Computed values

DFT-PBEsol predicts that FeCoNi₂ (Cm, No. 8) has a volume of the conventional unit cell of 84.44 Å³, a number of formula units Z of 2 and a volume per atom of 10.55 Å³.

DFT-PBEsol predicts that CuAuBrI (Pmm2, No. 25) has a unit-cell volume of 108.4 Å³ and a number of formula units Z of 1.

rVV10 predicts that zinc-blende BP has a cell volume (Z = 4) of 95.63 Å³.

MACE-MPA-0 (machine-learned potential) gives Ag₂CuAsTe₄ (I4̄, No. 82) a cell volume of 490.5 Å³, a number of formula units Z of 2 and a volume per atom of 30.66 Å³.

DFT-PBE gives SbAsO₃ (I4₁md, No. 109) a unit cell volume of 783.6 Å³ and a number of atoms in the cell of 40.

DFT (r2SCAN) predicts that ErZrSbO₅ (P2/c, No. 13) has a cell volume (32 atoms) of 461.8 Å³.

DFT-PBEsol predicts that La2LuScO6 (P3m1) has a unit cell volume of 139.0 Å³, a number of atoms in the cell of 10 and a volume per atom of 13.90 Å³.

r2SCAN+rVV10 gives C₁₀H₁₀N₄OS (P1̄, No. 2) a volume of the unit cell of 505.4 Å³ and a number of atoms in the cell of 52.

DFT-PBEsol predicts that Ir7In (Fm-3m) has a cell volume of 466.2 Å³ and a number of formula units Z of 4.

r2SCAN+rVV10 gives Cs₃TaTe₂S₂ (Pnma, No. 62) a unit cell volume (32 atoms) of 1303 Å³.

DFT-PBEsol gives AgAl₂Cu₂ (P4/m, No. 83) a cell volume V (10 atoms) of 136.6 Å³.

PBE0 gives EuCd₂P₂ (P3̄m1, No. 164) a unit cell volume of 117.4 Å³, a number of formula units Z of 1 and a volume per atom of 23.49 Å³.

DFT (r2SCAN) predicts that Na2HfSnS4 (P2/m) has a unit cell volume (Z = 1) of 175.4 Å³ and a volume per atom of 21.93 Å³.

HISS gives BaAgZn₂ (R3̄m, No. 166) a unit-cell volume (hexagonal axes) of 318.8 Å³ and a number of formula units Z of 3.

DFT (r2SCAN) predicts that TaCo₂Al₃ (P4/mmm, No. 123) has a cell volume (Z = 1) of 77.86 Å³.

DFT-PBE predicts that Cu₂ZrWO₆ (R3̄, No. 148) has a cell volume V (hexagonal axes) of 346.1 Å³ and a number of atoms in the cell of 30.